First-principles data

According to a learned potential, harmonic, at constant volume, on a structure that the potential relaxed and DFT didn't, Rb2Pt3Se4 (space group #69) (element: Rb) has a MLIP harmonic CV(298 K) of 215.1 J/(mol K). According to a learned potential, harmonic, at constant volume, on a structure that the potential relaxed and DFT didn't, YNi2Zn3 (space group #191) (element: Y) has a MLIP harmonic CV(298 K) of 142.2 J/(mol K). At the a learned potential, harmonic, at constant volume, on a structure that the potential relaxed and DFT didn't level, BaPbCl4 (space group P4/mmm) shows a MLIP harmonic CV(298 K) of 144.6 J/(mol K). According to a learned potential, harmonic, at constant volume, on a structure that the potential relaxed and DFT didn't, Ca3SbH(BH4)2 (space group #4) has a MLIP harmonic CV(298 K) of 190 J/(mol K). According to a learned potential, harmonic, at constant volume, on a structure that the potential relaxed and DFT didn't, Nb3Ge2 (space group #127) (element: Ge) has a MLIP harmonic CV(298 K) of 115.5 J/(mol K). Measurements on Ca2SiO4 (phase not stated) find a heat capacity of 128.8 J/(mol K) (single crystal, 298 K). At the a learned potential, harmonic, at constant volume, on a structure that the potential relaxed and DFT didn't level, Ca2SiO4 (space group Pna21) shows a MLIP harmonic CV(298 K) of 124.6 J/(mol K). At the a learned potential, harmonic, at constant volume, on a structure that the potential relaxed and DFT didn't level, Ti3O (space group #182) shows a MLIP harmonic CV(298 K) of 82.0 J/(mol K). At the PET-OMat, harmonic, at constant volume, on a structure that the potential relaxed and DFT didn't level, GdScReH6 (space group #216) (element: H) shows a MLIP harmonic CV(298 K) of 130.5 J/(mol K). According to a learned potential, harmonic, at constant volume, on a structure that the potential relaxed and DFT didn't, Ni7O8 (space group #225) has a MLIP harmonic CV(298 K) of 292 J/(mol K). At the a learned potential, harmonic, at constant volume, on a structure that the potential relaxed and DFT didn't level, MoTeO6 (space group #148) shows a MLIP harmonic CV(298 K) of 144.0 J/(mol K). According to a learned potential, harmonic, at constant volume, on a structure that the potential relaxed and DFT didn't, SrMg4Sn3 (space group #123) (element: Sr) has a MLIP harmonic CV(298 K) of 189.6 J/(mol K). According to PET-MAD, harmonic, at constant volume, on a structure that the potential relaxed and DFT didn't, Ba2Ta4Se5S3 (space group #8) has a MLIP harmonic CV(298 K) of 325 J/(mol K). According to a learned potential, harmonic, at constant volume, on a structure that the potential relaxed and DFT didn't, RbLiSiO3 (space group #9) has a MLIP harmonic CV(298 K) of 105.0 J/(mol K). At the a learned potential, harmonic, at constant volume, on a structure that the potential relaxed and DFT didn't level, CsTaCl6 (space group P63mc) shows a MLIP harmonic CV(298 K) of 186.4 J/(mol K). At the a learned potential, harmonic, at constant volume, on a structure that the potential relaxed and DFT didn't level, Li2CdCl4 (space group #5) shows a MLIP harmonic CV(298 K) of 161.7 J/(mol K). At the a learned potential, harmonic, at constant volume, on a structure that the potential relaxed and DFT didn't level, Ag2InGaS4 (space group I-4) (element: Ag) shows a MLIP harmonic CV(298 K) of 181.6 J/(mol K). At the a learned potential, harmonic, at constant volume, on a structure that the potential relaxed and DFT didn't level, Ge3SeS5 (space group #9) shows a MLIP harmonic CV(298 K) of 197.1 J/(mol K). At the a learned potential, harmonic, at constant volume, on a structure that the potential relaxed and DFT didn't level, Ta2CoNiH4 (space group #38) (element: H) shows a MLIP harmonic CV(298 K) of 101.6 J/(mol K). According to a learned potential, harmonic, at constant volume, on a structure that the potential relaxed and DFT didn't, Cs2SiSb2 (space group #72) has a MLIP harmonic CV(298 K) of 119.0 J/(mol K). According to a learned potential, harmonic, at constant volume, on a structure that the potential relaxed and DFT didn't, ScGeH (space group #63) (element: H) has a MLIP harmonic CV(298 K) of 52.8 J/(mol K). At the a learned potential, harmonic, at constant volume, on a structure that the potential relaxed and DFT didn't level, ZrV2H3 (space group #166) (element: H) shows a MLIP harmonic CV(298 K) of 73.8 J/(mol K). At the a learned potential, harmonic, at constant volume, on a structure that the potential relaxed and DFT didn't level, Sc3FeC4 (space group #71) shows a MLIP harmonic CV(298 K) of 140.8 J/(mol K). At the a learned potential, harmonic, at constant volume, on a structure that the potential relaxed and DFT didn't level, RbK2Cd3Sb3 (space group #189) (element: K) shows a MLIP harmonic CV(298 K) of 219.6 J/(mol K). According to a learned potential, harmonic, at constant volume, on a structure that the potential relaxed and DFT didn't, KLiAl2B2O7 (space group P312) has a MLIP harmonic CV(298 K) of 204 J/(mol K).